At the r2SCAN+rVV10 level, CuPtS2 [P2/m] shows a conventional cell volume (Z = 2) of 142.8 Å³ and a volume per atom of 17.85 Å³.
According to GGA-PBE, hexagonal close-packed Nb has a conventional cell volume of 37.19 Å³ and a number of atoms in the cell of 2.
According to r²SCAN, Hf2Fe2Ir2InGa [P-4m2] has a conventional cell volume (16 atoms) of 243.4 Å³.
According to MACE-MPA-0 (machine-learned potential), PdCo7Ge4 [P-3m1] has a conventional cell volume (Z = 1) of 145.2 Å³.
At the HISS level, Zr3NbGa2N2 [P3m1] shows a conventional cell volume of 122.6 Å³ and a number of formula units Z of 1.
At the AM05 level, CaZn [Pm-3m] shows a conventional cell volume of 47.85 Å³ and a number of formula units Z of 1.
According to vdW-DF-C09, BaPdGe3 [I4mm] has a conventional cell volume of 216.9 Å³ and a number of formula units Z of 2.
At the revPBE level, Si2GeC [P-4m2] shows a conventional cell volume of 63.06 Å³ and a number of atoms in the cell of 4.
At the r²SCAN level, Pb4S3Te [C2/m] shows a conventional cell volume of 456.5 Å³, a number of formula units Z of 2 and a volume per atom of 28.53 Å³.
At the r2SCAN+D4 level, ZnIn2O4 [Imma] shows a conventional cell volume (28 atoms) of 351.3 Å³ and a volume per atom of 12.55 Å³.
At the PET-OMAD-S (machine-learned potential) level, Zn3CdTe4 [Pm-3m] shows a conventional cell volume of 191.0 Å³ and a number of formula units Z of 1.
According to r²SCAN, CsIr2Sn2 [I4/mmm] has a conventional cell volume (Z = 2) of 286.2 Å³.
According to GGA-PBEsol, LiCaAlF6 [P312] has a conventional cell volume (Z = 1) of 104.3 Å³ and a volume per atom of 11.59 Å³.
At the LDA level, cubic perovskite SrZrO3 shows a conventional cell volume (5 atoms) of 68.89 Å³ and a volume per atom of 13.78 Å³.
At the MS-B86bl level, CaN2 [I4/mmm] shows a conventional cell volume of 79.77 Å³ and a number of formula units Z of 2.
According to r2SCAN+rVV10, KAg3BaS3 [P-6c2] has a conventional cell volume of 417.9 Å³ and a number of atoms in the cell of 16.